Formula  Space group  Method  Unit-cell volume [Å³]  Number of atoms in the cell
Y3RuAl3Sn2  No. 189  PET-MAD-S 1.6 (machine-learned potential)  197.9  9